DFT results

| formula | space group | method | cohesive energy [eV per atom] |
|---|---|---|---|
| ThSi | Pnma | DFT (r2SCAN) | 6.02 |
| ilmenite CoTiO3 | - | DFT (r2SCAN) | 6.04 |